Computed values

* Ag2HfTe3 (space group #12), (100) face, outermost layer Ag, subsurface Te: r2SCAN+rVV10 surface energy σ 0.4 J/m^2
* EuPtAs (space group #109): r²SCAN main component V_zz of the EFG tensor at Eu 1.14 ×10²¹ V/m², EFG asymmetry parameter η at the Eu site 0.61, magnitude of the Eu quadrupole coupling constant 24.9 MHz, frequency of the uppermost Eu NQR line 7.03 MHz, main component V_zz of the EFG tensor at As -6.87 ×10²¹ V/m², EFG asymmetry parameter η at the As site 0.11
* KPbCoCl5 (space group C2/c): r2SCAN+U+rVV10 average spin moment per Co atom including induced moments 3 μ_B
* BaSnV2O8 (space group #12), mobile electrons: r2SCAN + spin-orbit coupling thermoelectric power (TEP) at 900 K with doping of 1e+18 per cubic centimetre -792 μV/K, thermoelectric power (TEP) at 900 K with doping of 1e+19 per cubic centimetre -593 μV/K, thermoelectric power (TEP) at 900 K with doping of 1e+20 per cubic centimetre -395 μV/K, thermoelectric power (TEP) at 900 K with doping of 1e+21 per cubic centimetre -192 μV/K
* BaIn2O4 (space group #11), interstitial barium (Ba(i)): r2SCAN with HSE06 band edges (remark: further charges may be stable) trap level E_t − E_v (2+/1+) 3.58 eV, trap depth E_c − E_t (2+/1+) 0.12 eV, trap level E_t − E_v (1+/0) 3.67 eV, trap depth E_c − E_t (1+/0) 0.03 eV
* KNaCeCl6 (space group P-31c): HSE06 calculated energy band gap 3.3 eV
* Ni3In2Se2 shandite, (11-20) biaxial strain, ε = -2.25%: r²SCAN atomic volume 17 Å³/atom
* CdFe2I6Cl2 (space group #147): r2SCAN+U+rVV10 Fe–Cl nearest-neighbor distance 2.15 Å, Fe–I nearest-neighbor distance 2.59 Å, Cd–I nearest-neighbor distance 2.99 Å
* CdZnPb2As4 (space group #82): r2SCAN+rVV10 (remark: without scattering by electrons; metallic, and in good metals electrons carry most of the heat; the lattice part leaves out scattering by electrons, so may be too high) lattice thermal conductivity along the a axis at room temperature from the Boltzmann transport equation with r2SCAN 8.14 W/mK, component of the lattice thermal conductivity tensor along b at room temperature (DFT-r2SCAN, BTE) 8.14 W/mK, lattice thermal conductivity along [001] at room temperature obtained by solving the BTE with r2SCAN force constants 7.39 W/mK, lattice contribution to the thermal conductivity at room temperature (directional average, single isotope per element, r2SCAN + BTE) 7.95 W/mK, lattice thermal conductivity along the most conductive direction at room temperature (BTE, r2SCAN) 8.14 W/mK
* RhSn2 (space group #140), (101) face, t_film = 8.5 Å: LDA vacuum work function 4.4 eV
* LiSi3As3 (space group #12), temperature: 300: r2SCAN+rVV10 lattice thermal conductivity along [001] at room temperature obtained by solving the BTE with r2SCAN force constants 5.33 W/mK
* InSe3 (space group #1): r2SCAN+rVV10 average Bader volume of In 20.9 Å3, average Bader volume of Se 31.0 Å3
* Y4CoCr3O12 (space group #2), evaluated at temperature T = 600 K: r2SCAN+U a-axis lattice thermal conductivity of a single 100 nm grain 3.5 W/mK, lattice contribution to the thermal conductivity along b within one grain of size 100 nm 3.6 W/mK, grain-interior phonon thermal conductivity parallel to c at 100 nm grain size 3.7 W/mK
* LaAlIrO6 (space group #163): r²SCAN hole eff. mass (ab plane) 3.9 mₑ, hole effective mass along the c axis 2.9 mₑ
* NbAs2 (space group #12), mobile electrons: r2SCAN + spin-orbit coupling (remark: The undoped crystal's own electrons and holes change the coefficient by 10 μV/K or more up to 10²⁰ per cm³ at 300 K, up to 10²⁰ at 600 K and up to 10²⁰ at 900 K, and the second set's often at heavier doping and lower temperature too. Those values, of which some even have their sign reversed, hang on the overlap, and on giving electrons and holes the same relaxation time. r2SCAN can close a real gap. HSE06 gives these bands no gap) thermoelectric power (TEP) at 600 K with doping of 1e+18 per cubic centimetre -11 μV/K, thermoelectric power (TEP) at 600 K with doping of 1e+19 per cubic centimetre -13 μV/K, thermoelectric power (TEP) at 600 K with doping of 1e+20 per cubic centimetre -33 μV/K, thermoelectric power (TEP) at 600 K with doping of 1e+21 per cubic centimetre -53 μV/K
* Sr4Cu2O7 (space group P21/c): r²SCAN compression modulus 106 GPa